Cd2Ge2As3P (C2, monoclinic), holes in the valence band by r2SCAN + SOC (remark: The undoped crystal's own electrons and holes change the coefficient by 10 μV/K or more up to 10¹⁸ per cm³ at 600 K and up to 10¹⁹ at 900 K, and the second set's often at heavier doping and lower temperature too. Those values hang on the gap, and on giving electrons and holes the same relaxation time. r2SCAN usually makes a gap too narrow. HSE06 gives these bands a gap of 0.83 eV) -> peak thermoelectric power factor per relaxation time at 300 K 7.9 ×10¹⁰ W/(m K² s), peak thermoelectric power factor per relaxation time at 600 K 28 ×10¹⁰ W/(m K² s), peak thermoelectric power factor per relaxation time at 900 K 50 ×10¹⁰ W/(m K² s)
NaEu2S3 (Immm, orthorhombic) by r2SCAN meta-GGA -> maximum magnetic moment on an individual atom 6.49 Bohr magnetons, spontaneous magnetization 1.04 T, unsigned degree of spin polarisation at E_F 100 %, energy by which FM order is favored over the best competing order 8 meV per magnetic atom
Li2ZnCl2Br2 (Cmmm) by r2SCAN meta-GGA -> ΔE_f -1.64 eV/atom
NbIr2Zn (I4/mmm, tetragonal) by r2SCAN meta-GGA -> Fermi-level density of states 0.31 per eV per atom
VCrIr3Mn3 (P-6m2) by HSE06 hybrid DFT (remark: doubtful: a missing or small moment may come from starting with too little spin, or none) -> minimum optical phonon frequency ω_min at the Γ point (imaginary modes negative) -286.1 cm-1
Rh2Pd3 (I4/mmm, tetragonal) by r2SCAN meta-GGA -> ΔE_f 0.10 eV/atom
As2SeS2 (P21/c, monoclinic), Se-on-As antisite, site 4e at 0.05 0.13 0.28 by DD-RSH-CAM -> trap level E_t − E_v (1+/0) 1.17 eV, trap depth E_c − E_t (1+/0) 0.78 eV, trap level E_t − E_v (0/1−) 1.21 eV, trap depth E_c − E_t (0/1−) 0.75 eV
double perovskite La2MgPtO6 by r2SCAN meta-GGA -> root-mean-square displacement of La along one axis at 0 K 0.033 angstrom, root-mean-square displacement of Mg along one axis at 0 K 0.047 angstrom, root-mean-square displacement of Pt along one axis at 0 K 0.025 angstrom, root-mean-square displacement of O along one axis at 0 K 0.057 angstrom